Computed values

Nb(110) grown on ScTaO4(010) | r²SCAN+rVV10 (remark: this method failed a lab check: work of separation) | interfacial work of separation: 1.95 J/m²
PaAs(100) grown on BaO2(001) | r²SCAN+rVV10 (remark: this method failed a lab check: work of separation) | interfacial work of separation: 4.49 J/m²
film of Sb(0001) on PbWO4(101) (scheelite structure) | r²SCAN+rVV10 (remark: this method failed a lab check: a work of adhesion's change between two substrates) | interfacial work of separation: 0.23 J/m² | work of adhesion Wad (at most 2γ_metal): 0.23 J/m² | contact angle: 103 degrees
Y2SiO5(11-1) grown on CdP2(010) | r²SCAN+rVV10 | interfacial work of separation: 0.798 J/m² | closest atomic contact across the interface: 2.10 Å | potential step due to the interface dipole: -0.467 eV